Task: estimate the r²SCAN+SOC result for electron carriers in potassium cuprate(III) [Cmcm, orthorhombic] (remark: The undoped crystal's own electrons and holes change the coefficient by 10 μV/K or more up to 10¹⁸ per cm³ at 900 K, and the second set's often at heavier doping and lower temperature too. Those values hang on the gap, and on giving electrons and holes the same relaxation time. r2SCAN usually makes a gap too narrow. HSE06 gives these bands a gap of 2.97 eV).
Answer: highest power factor over relaxation time (300 K) 23 ×10¹⁰ W/(m K² s), highest power factor over relaxation time (600 K) 53 ×10¹⁰ W/(m K² s) and highest power factor over relaxation time (900 K) 66 ×10¹⁰ W/(m K² s)

Task: estimate the HSE06+SOC result for electron carriers in FeB-type hafnium monosilicide.
Answer: highest power factor over relaxation time (300 K) 7.8 ×10¹⁰ W/(m K² s), highest power factor over relaxation time (600 K) 26 ×10¹⁰ W/(m K² s) and highest power factor over relaxation time (900 K) 41 ×10¹⁰ W/(m K² s)

Task: estimate the r²SCAN+SOC result for valence-band holes in CuAlGeSe₄ [I4̄, tetragonal] (remark: The undoped crystal's own electrons and holes change the coefficient by 10 μV/K or more up to 10¹⁸ per cm³ at 900 K, and the second set's often at heavier doping and lower temperature too. Those values hang on the gap, and on giving electrons and holes the same relaxation time. r2SCAN usually makes a gap too narrow. HSE06 gives these bands a gap of 1.95 eV).
Answer: highest power factor over relaxation time (300 K) 27 ×10¹⁰ W/(m K² s), highest power factor over relaxation time (600 K) 55 ×10¹⁰ W/(m K² s) and highest power factor over relaxation time (900 K) 64 ×10¹⁰ W/(m K² s)

Q: What does r²SCAN+SOC give for electron carriers in Ca₂MgSbN [P4/mmm, tetragonal] (remark: The undoped crystal's own electrons and holes change the coefficient by 10 μV/K or more up to 10¹⁹ per cm³ at 300 K, up to 10¹⁹ at 600 K and up to 10²⁰ at 900 K, and the second set's often at heavier doping and lower temperature too. Those values, of which some even have their sign reversed, hang on the gap, and on giving electrons and holes the same relaxation time. r2SCAN usually makes a gap too narrow. HSE06 gives these bands a gap of 0.05 eV)?
A: The highest power factor over relaxation time (300 K) is 3.3 ×10¹⁰ W/(m K² s), the highest power factor over relaxation time (600 K) is 7.4 ×10¹⁰ W/(m K² s) and the highest power factor over relaxation time (900 K) is 16 ×10¹⁰ W/(m K² s).

Task: estimate the HSE06+SOC result for valence-band holes in Zr(PO₄)F [C2/c, monoclinic] (remark: The holes are so heavy that they may hop rather than move in bands, which the calculation assumes).
Answer: highest power factor over relaxation time (300 K) 17 ×10¹⁰ W/(m K² s), highest power factor over relaxation time (600 K) 24 ×10¹⁰ W/(m K² s) and highest power factor over relaxation time (900 K) 27 ×10¹⁰ W/(m K² s)

Q: What does r²SCAN+SOC give for electrons in Tl4O3 [P21/m] (remark: The undoped crystal's own electrons and holes change the coefficient by 10 μV/K or more up to 10¹⁸ per cm³ at 900 K, and the second set's often at heavier doping and lower temperature too. Those values hang on the gap, and on giving electrons and holes the same relaxation time. r2SCAN usually makes a gap too narrow. HSE06 gives these bands a gap of 1.19 eV)?
A: The highest power factor over relaxation time (300 K) is 4.4 ×10¹⁰ W/(m K² s), the highest power factor over relaxation time (600 K) is 15 ×10¹⁰ W/(m K² s) and the highest power factor over relaxation time (900 K) is 28 ×10¹⁰ W/(m K² s).

Task: estimate the r²SCAN+SOC result for electron carriers in BiAl₂S₄ [P4/nnc, tetragonal].
Answer: highest power factor over relaxation time (300 K) 5.7 ×10¹⁰ W/(m K² s), highest power factor over relaxation time (600 K) 6.5 ×10¹⁰ W/(m K² s) and highest power factor over relaxation time (900 K) 5.5 ×10¹⁰ W/(m K² s)

Task: estimate the HSE06+SOC result for valence-band holes in Zn₄P₆ON₁₂ [I4̄3m, cubic].
Answer: highest power factor over relaxation time (300 K) 24 ×10¹⁰ W/(m K² s), highest power factor over relaxation time (600 K) 35 ×10¹⁰ W/(m K² s) and highest power factor over relaxation time (900 K) 40 ×10¹⁰ W/(m K² s)